Fe3Ir8 [C2/m], (10-1) surface; DFT-r2SCAN; work function: 4.57 eV
Al3BaZn(100) surface [I-4m2], 13.4 Å film; DFT-r2SCAN; work function: 3.50 eV
Hf2Ru3Sb2 [R3m], (01-15) surface, ending in Sb over Ru and Hf; DFT-r2SCAN; work function: 4.24 eV
Hf2Co7 [Fmmm], (100) surface; DFT-r2SCAN; work function: 4.16 eV
CaNi2P4(010) surface [Fddd], 6.9 Å film; WC; work function: 3.67 eV
MgRhRuZr(110) surface [F-43m], 4.5 Å film; DFT-HSE06; work function: 4.15 eV
CoIr2(100) surface [C2/m], 18.6 Å film; DFT-r2SCAN; work function: 4.99 eV
SrMg2AuGa [I4mm], (100) surface, 6.6 Å film; DFT (LDA); work function: 3.49 eV
Y4N3 [R-3m], (11-20) surface, 6.9 Å film; DFT-r2SCAN; work function: 3.03 eV
Cu4MnSe4(001) surface [I-42m], 11.1 Å film; DFT-r2SCAN; work function: 4.56 eV
alpha-BMo(105) surface; DFT-r2SCAN; work function: 4.95 eV
Cu3Pd2Y2(110) surface [C2/m], 7.7 Å film; rev-vdW-DF2; work function: 3.52 eV
CaMg6Zn6(10-11) surface [P6/mmm], 12.6 Å film; GAM; work function: 3.68 eV
B2 GaRh(111) surface, half a layer of Rh termination above Ga; DFT-r2SCAN; work function: 4.76 eV
Li2Mg3Mo6N12V(11-20) surface [P-31m]; DFT-r2SCAN; work function: 3.65 eV
Y10NiAl3 [P63/mmc], (10-11) surface, ending in Y over Y and 2 Al; DFT-r2SCAN; work function: 3.01 eV
SmPt4In [F-43m], (111) surface, ending in In over Pt; DFT-r2SCAN; work function: 4.45 eV
Fe4Ge4Nb4Ta(210) surface [I4/m]; DFT-r2SCAN; work function: 4.23 eV
As2FeSc6(11-20) surface [P-62m], Sc termination above 2 Sc; DFT-r2SCAN; work function: 3.21 eV
C3NTa4(100) surface [Pm-3m], Ta2C2 termination above Ta2CN; DFT-r2SCAN; work function: 3.63 eV
Au6BrCs2(0001) surface [P-3], another cut; r2SCAN+rVV10; work function: 4.72 eV
BNi2(001) surface [Pnma], 12.5 Å film; r2SCAN+rVV10; work function: 4.99 eV
CuAl2-type FeGe2(312) surface; DFT-PBEsol; work function: 4.48 eV
AgAl4Au3Y2(112) surface [P-4m2], AuAl termination above Y2AgAuAl2; DFT-r2SCAN; work function: 4.14 eV
B4VY(10-12) surface [P6/mmm]; DFT-r2SCAN; work function: 3.64 eV
Ca2MgRh2(100) surface [P4/mbm], 13.9 Å film; DFT-HSE06; work function: 2.94 eV
GeHMnNd(001) surface [P4/nmm], 2 H termination above Nd; DFT-r2SCAN; work function: 5.25 eV
TcZr8(21-31) surface [R-3]; DFT-r2SCAN; work function: 3.51 eV
CuY3(101) surface [Pnma]; DFT-r2SCAN; work function: 3.08 eV
Ag3AuSr2(20-1) surface [Cm], Ag termination above SrAg; DFT-r2SCAN; work function: 3.30 eV
Al3O2Y9(10-10) surface [P-3m1], half a layer of Y termination above YAlO, 2 Y and YAl; DFT-r2SCAN; work function: 3.25 eV
CoPTa4(110) surface [P4/mcc], Ta termination above Ta; DFT-r2SCAN; work function: 4.21 eV